Simulation summary

MgCuAs [No. 129], copper on the magnesium site (CuMg) by r²SCAN with HSE06 band edges -> E(0/−) - E_VBM 0.01 eV, E_CBM - E(0/−) 0.22 eV
CsPd(SO₄)₂ [No. 2] by r2SCAN meta-GGA -> electron effective mass along a direction 4° from [100] 2.0 m0, effective mass mn* for electrons 29° away from [11̄1̄] 17 m0, effective mass mn* for electrons 10° away from [011̄] 30 m0
NiCr2TiO6 [R3] by r²SCAN+U -> spontaneous polarization Ps 92.4 μC/cm², upper-bound estimate of the polarization reversal barrier Eb 237 meV/atom, ideal polarisation reversal field (upper limit) 64.8 MV/cm, nonpolar reference energy per atom above the polar state 237 meV/atom
A-gadolinium oxide, +1.12% shear deformation between [11̄00] and [0001] by MACE-MPA-0 (machine-learned potential) -> min. optical phonon freq. at Γ (imag. as negative) 90.85 cm^-1
Au₂Al [No. 62] by r2SCAN meta-GGA -> plasma frequency 6.65 eV, r.m.s. Fermi speed 11.4 ×10⁵ m/s, electrical resistivity times electron MFP 13.5 ×10⁻¹⁶ Ω m², lowest plasma frequency ωp 5.65 eV, largest intraband plasma frequency 7.33 eV, best-axis ρλ 11.2 ×10⁻¹⁶ Ω m²
RhSnS [No. 14] by r²SCAN + spin-orbit coupling (remark: The undoped crystal's own electrons and holes change the coefficient by 10 μV/K or more up to 10¹⁸ per cm³ at 300 K, up to 10¹⁹ at 600 K and up to 10²⁰ at 900 K, and the second set's often at heavier doping and lower temperature too. Those values hang on the gap, and on giving electrons and holes the same relaxation time. r2SCAN usually makes a gap too narrow. HSE06 gives these bands a gap of 0.53 eV) -> intrinsic carrier concentration at 300 K 4.6e+17 cm⁻³, intrinsic carrier concentration at 600 K 1.6e+19 cm⁻³, intrinsic carrier concentration at 900 K 7.3e+19 cm⁻³
CeAgF₅ [No. 15] by r2SCAN meta-GGA -> hull distance 99 meV/atom, atomization energy per atom 4.72 eV/atom, calculated density 4.28 g/cm^3
Sb(0001)/Sr₂TiO₄(001) stack by r²SCAN+rVV10 with HSE06 band edges -> ΦBn 2.58 eV